First-principles data

r²SCAN+rVV10 run on SrTaCu₂As₃ (P222₁) finished: cell volume = 293.6 Å³, number of formula units Z = 2
PET-MAD-S 1.6 (machine-learned potential) run on KI (Cmcm) finished: unit cell volume = 332.4 Å³, number of formula units Z = 4
PET-OMat-S (machine-learned potential) run on HgAs₂ (I4₁22) finished: cell volume = 332.6 Å³, number of atoms in the cell = 12
PET-OMat-S (machine-learned potential) run on Al₃Y₃AgCuZn (P6̄) finished: volume of the conventional unit cell = 183.0 Å³, number of atoms in the cell = 9
LAK run on ZnLa₂SiO₆ (R3̄) finished: cell volume V (hexagonal axes, 30 atoms) = 347.6 Å³
PET-OMat-S (machine-learned potential) run on MgIrSb (F4̄3m) finished: cell volume V = 245.4 Å³, number of formula units Z = 4
PET-OMat-S (machine-learned potential) run on Fe₈Al₂Si (C2/m) finished: unit cell volume (Z = 2) = 254.3 Å³, volume per atom = 11.56 Å³
HSE06 run on double perovskite Ca₂MgWO₆ finished: volume of the unit cell = 231.3 Å³, number of formula units Z = 2
PET-OMat-S (machine-learned potential) run on ZrTiPd₂Si₂ (P4̄m2) finished: unit cell volume = 107.3 Å³, number of formula units Z = 1, volume per atom = 17.89 Å³
vdW-DF-cx run on Sm(OH)F2·H2O (Cm) finished: unit cell volume = 173.6 Å³, number of formula units Z = 2
r²SCAN+U run on LiCr₃O₈ (Pnnm) finished: unit cell volume = 279.1 Å³, number of formula units Z = 2
PBEsol run on RhAl₂ (P4/mmm) finished: cell volume = 49.69 Å³, number of atoms in the cell = 3, volume per atom = 16.56 Å³